Calculated properties

As2 Ga5 P3 (Imm2, orthorhombic)
functional: DFT-r2SCAN
hole effective mass mh* harmonically averaged over directions: 0.195 m0

Mg1 O1 (P4_2/mnm, tetragonal), uniaxial [001] strain of -2%
functional: LAK
hole effective mass mh* harmonically averaged over directions: 2.173 m0
energy relative to the unstrained structure: 2.475 meV/atom
σ_uniaxial (tensile > 0): -3.093 GPa